Crystal & Space group & measured & Method & Result \\
\hline
SnFeNbLi & F-43m & - & r2SCAN & theoretical smallest direct band-gap energy E_g,dir 1.45 eV; theoretical SOC-corrected band gap 0.82 eV \\
VNiTe2 & Pmna & - & HSE06 & theoretical smallest direct band-gap energy E_g,dir 0.55 eV \\
CoLaO3 & R-3c & band gap 0.3 eV & r²SCAN+U & theoretical smallest direct band-gap energy E_g,dir 1.73 eV \\
CeSrLi2Cl8 & P2/m & - & HSE06 & theoretical smallest direct band-gap energy E_g,dir 2.61 eV; theoretical SOC-corrected band gap 2.46 eV; theoretical minimum vertical band gap in the presence of SOC 2.46 eV \\
PaRb4F10 & C2/m & - & HSE06 & theoretical smallest direct band-gap energy E_g,dir 3.97 eV; theoretical SOC-corrected band gap 3.91 eV \\
ZnAg5F8 & I-4 & - & HSE06 & theoretical smallest direct band-gap energy E_g,dir 1.91 eV \\
Tl2O & R-3m & - & HSE06 & theoretical smallest direct band-gap energy E_g,dir 1.20 eV; theoretical SOC-corrected band gap 0.96 eV \\
C18H14F4I2N4 & C2/m & - & r²SCAN+rVV10 & theoretical smallest direct band-gap energy E_g,dir 2.87 eV; theoretical SOC-corrected band gap 2.67 eV \\